At the r²SCAN+rVV10 level, Cs2KSmCl6 (space group Fm-3m) (remark: has imaginary modes; without LO-TO splitting) shows a highest-frequency Γ mode without LO–TO splitting of 296 cm^-1. At the r²SCAN+rVV10 level, C10H12MnN2O8S2 (space group P21/c) shows an electron effective mass for density of states calculations of 5.4 m₀, an effective density of states for electrons at T = 300 K of 3.2e+20 cm^-3, a CB1–CB2 separation within the CBM spin channel of 0.00 eV, a separation between the spin-up and spin-down conduction band minima of 0.12 eV, a hole mass of 28 m₀ and a density of states effective mass of holes of 9.6 m₀. At the r²SCAN+U level, BaCoMnO5Y (space group Cm) shows a density ρ of 6.05 g/cm³. At the DFT-r2SCAN level, Fe3Ni (space group P4/mmm) shows a n(Fe 3d) per atom summed over filled states of 6.7, an occupied Fe 3d band center relative to the Fermi level of -2.91 eV, a n(Ni 3d) per atom summed over filled states of 8.7 and an occupied Ni 3d band center relative to the Fermi level of -2.97 eV. According to r²SCAN+rVV10, the (112) facet of I5In3Sn (space group P212121) (remark: perhaps lowered by a distortion) has a surface energy γ of 0.2 J/m^2. At the DFT-r2SCAN level, BaPtSi2 (space group R-3m) shows an average Bader volume of Ba of 27.2 Å^3, an average Bader volume of Pt of 26.4 Å^3 and an average Bader volume of Si of 18.0 Å^3. According to DFT-r2SCAN, PdRhTa2 (space group I4/mmm) has an absorption cross section per particle volume (C_abs/V) for a small sphere immersed in water, 400 to 700 nm of 14 μm²/μm³ and an absorption cross section per particle volume (C_abs/V) for a small sphere immersed in water, 700 to 1350 nm of 4.5 μm²/μm³. At the DFT-r2SCAN level, OS2Tm2 (space group P21/c) (at T = 300 K) shows an upper cut-off frequency enclosing 50% of the integrated spectral thermal conductivity κ(ω) for 100 nm grains of 55 cm^-1 and an upper cut-off frequency enclosing 90% of the integrated spectral thermal conductivity κ(ω) for 100 nm grains of 161 cm^-1. According to DFT-HSE06, AsHgInSe (space group R3m) has a calculated energy band gap of 0.2 eV. At the DFT-PBEsol level, FeMnNi5Pt (space group P4/mmm) shows a magnetic moment per atom of 1.2 μB per atom. According to DFT-PBEsol, As4SnTl2Zn (space group I-42m) (remark: without LO-TO splitting) has a highest-frequency Γ mode without LO–TO splitting of 218 cm^-1. At the DFT-r2SCAN level, ZnRuO4 (space group P2/c) (at 600 K) shows a median heat-carrier speed in the most thermally conductive direction of 2.6 km/s and a κ-weighted median phonon lifetime for transport along the most conductive direction of 2.0 ps. According to DFT-r2SCAN, orthorhombic ZnGeN2 (space group Pna21) has an axial thermal expansivity (1/a)(da/dT) at 300 K of 4.2 ppm/K, a linear thermal expansion coefficient α_b at 300 K of 6.0 ppm/K and an α_c(300 K) of 4.1 ppm/K. At the DFT-r2SCAN level, AlNiPt4 (space group Cmmm) shows an imaginary part of the interband dielectric function at 3 eV of 12 and an imaginary part of the interband dielectric function at 5 eV of 5.8. At the DFT-r2SCAN level, In2Pd3Sr (space group P63/mmc) shows a g(E_F) of 0.43 per eV per atom. According to r²SCAN+rVV10 shifted to the HSE06 gap, Cl4Pu (space group P2/c) has a calculated absorption edge offset above E_g of 0.19 eV, a threshold energy for direct absorption of 10 per micrometer of 2.76 eV, an α at 589 nm (direct transitions only) of 0.00 per μm and a maximum theoretical PV efficiency for a 0.5-micrometer-thick absorber (direct absorption only) of 11.2 %. According to DFT-r2SCAN, Ba3Cu11 (space group Immm) has a free-carrier plasma energy without interband screening of 3.84 eV, a smallest principal value of unscreened ħω_p of 2.55 eV, an energy of the lowest plasmon mode of 7.21 eV, a plasmonic figure of merit −ε′/ε″ at 633 nm of 0.49, a percentage of solar radiation absorbed by an opaque slab of 38 % and a daylight transmittance of a 10 nm film of 36 %. At the DFT-r2SCAN level, AlB6O18ScSr6 (space group R-3) shows a B/G of 1.81, a longitudinal sound velocity v_L of 6.42 km/s, a shear sound velocity of 3.62 km/s, a Debye sound velocity v_D of 4.03 km/s, a θ_D of 527 K and a glass limit of κ_lat of 1.5 W/m·K. According to r²SCAN + SOC, FeRuP4 (space group P2/m) (remark: The undoped crystal's own electrons and holes change the coefficient by 10 μV/K or more up to 10¹⁹ per cm³ at 600 K and up to 10²⁰ at 900 K, and the second set's often at heavier doping and lower temperature too. Those values hang on the gap, and on giving electrons and holes the same relaxation time. r2SCAN usually makes a gap too narrow. HSE06 gives these bands a gap of 1.11 eV) has a thermopower S (undoped, best-conducting direction, 300 K) of -20 μV K⁻¹, a thermopower S (undoped, best-conducting direction, 600 K) of -28 μV K⁻¹, a thermopower S (undoped, best-conducting direction, 900 K) of 8 μV K⁻¹, a thermoelectric power of the undoped crystal along its second-best conducting axis at 300 K of 567 μV K⁻¹, a thermoelectric power of the undoped crystal along its second-best conducting axis at 600 K of 285 μV K⁻¹ and a thermoelectric power of the undoped crystal along its second-best conducting axis at 900 K of 154 μV K⁻¹. At the DFT-r2SCAN level, a neutral V_O center in monoclinic AlNbO4 (4i, frac. coords. 0.36 0 0.3, μ_O at the O-rich limit) shows an E_form of 6.0 eV. At the DFT-r2SCAN level, double perovskite Ba2DyO6Re shows a formation energy from the elements of -2.9 eV per atom. According to SevenNet-l3i5 (machine-learned potential), MnRh (space group Pmma) (remark: not the ground state) has a formation energy from the elements of -0.1 eV per atom. At the r²SCAN+rVV10 level, RuGa2(001) with a bismuth selenide (0001) overlayer shows an interface separation energy of 0.81 J/m^2, a closest atomic contact across the interface of 2.53 Å and an interface dipole Δ of 0.36 eV. At the DFT-r2SCAN level, AlF6GaZn (space group P312) shows a Zn-site V_zz of 2.49 ×10²¹ V/m², an electric field gradient asymmetry η at the zinc nucleus of 0.00, a magnitude of C_Q(Zn) of 7.36 MHz, a maximum zinc nuclear quadrupole resonance (NQR) frequency of 2.21 MHz, a Ga-site V_zz of -1.15 ×10²¹ V/m² and an electric field gradient asymmetry η at the gallium nucleus of 0.00.